[r²SCAN] PtNi7Si8 [#8]: volume of the conventional unit cell = 394.5 Å³, number of atoms in the cell = 32
[r²SCAN] MgO [Fm-3m]: unit-cell volume = 73.82 Å³, number of atoms in the cell = 8, volume per atom = 9.227 Å³
[PET-MAD-S 1.6 (machine-learned potential)] InGa3As2SbP [Pm]: unit-cell volume = 200.5 Å³, number of formula units Z = 1, volume per atom = 25.06 Å³
[SOGGA] Ba2PdAgC [#123]: cell volume = 128.2 Å³, number of atoms in the cell = 5
[MACE-MPA-0+D3(BJ) (machine-learned potential)] ScBiSe2Cl2 [#8]: unit cell volume (24 atoms) = 659.2 Å³, volume per atom = 27.47 Å³
[PBE+D3(BJ)] ordered MoS0.5Se1.5 [#8]: cell volume V = 229.1 Å³, number of atoms in the cell = 12
[r²SCAN] HfZr5C3N3 [#8]: unit-cell volume = 299.6 Å³, number of formula units Z = 2, volume per atom = 12.48 Å³
[r²SCAN] NaLi4CuAs2 [#160]: volume of the unit cell (hexagonal axes, 24 atoms) = 351.4 Å³
[r²SCANh] Pr2Ti2O5S2 [I4/mmm]: conventional cell volume (22 atoms) = 347.8 Å³
[HSE] Cd2Hg2ZnSe5 [#160]: volume of the conventional unit cell (hexagonal axes, 30 atoms) = 839.7 Å³
[GGA-PBEsol] Ag2Zn5Al [#139]: cell volume (16 atoms) = 237.9 Å³
[r²SCAN] HfTi3 [#44]: conventional cell volume = 149.0 Å³, number of formula units Z = 2
[r²SCAN] YAu3F12 [#167]: conventional cell volume (hexagonal axes, Z = 6) = 1461 Å³
[rev-vdW-DF2] ZrPtS2Se2 [#10]: unit cell volume (6 atoms) = 133.3 Å³
[GGA-PBEsol] Cd2SnPbP4 [#82]: cell volume V = 413.0 Å³, number of atoms in the cell = 16, volume per atom = 25.82 Å³
[HSE06+D3] BaHo2ZnO5 [#62]: unit cell volume = 475.6 Å³, number of formula units Z = 4
[r²SCAN] Si2CGe [#42]: unit cell volume (Z = 4) = 261.7 Å³
[GGA-PBE] InNa3O2 [Pmmm]: cell volume V = 108.1 Å³, number of atoms in the cell = 6, volume per atom = 18.01 Å³
[r²SCAN+U] CaAg3Fe4O12 [#204]: unit cell volume = 427.2 Å³, number of formula units Z = 2, volume per atom = 10.68 Å³
[GGA-PBEsol] SrNi2Ge2 [#139]: unit cell volume (Z = 2) = 173.5 Å³
[HSE] Rb2WO4 [C2/m]: unit cell volume = 589.7 Å³, number of atoms in the cell = 28, volume per atom = 21.06 Å³
[PET-OMat-S (machine-learned potential)] Hf3NbN4 [R-3m]: unit cell volume (hexagonal axes) = 275.9 Å³, number of atoms in the cell = 24
[r²SCAN] Tm2BeB3C2 [#38]: volume of the unit cell (16 atoms) = 170.7 Å³
[DFT-LDA] ScSH [#187]: volume of the unit cell = 34.92 Å³, number of formula units Z = 1
[GGA-PBEsol] Co2Pt7 [P-31m]: cell volume V = 128.1 Å³, number of atoms in the cell = 9
[r²SCAN] CaPtGe [#198]: unit cell volume = 269.7 Å³, number of formula units Z = 4, volume per atom = 22.48 Å³
[r²SCAN] Y6Ge2C [#14]: unit cell volume = 456.3 Å³, number of formula units Z = 2
[HSE] Ag2O3 [Fdd2]: cell volume (40 atoms) = 507.7 Å³
[MACE-MPA-0 (machine-learned potential)] LuCuO3 [#57]: cell volume V (Z = 4) = 237.5 Å³, volume per atom = 11.87 Å³
[r²SCAN] LiPaF6 [#225]: unit cell volume = 558.4 Å³, number of atoms in the cell = 32, volume per atom = 17.45 Å³
[r²SCAN] ZrNbSi2As2 [#99]: cell volume = 102.8 Å³, number of atoms in the cell = 6
[r²SCAN] Sr2AuSn [#11]: cell volume (8 atoms) = 259.4 Å³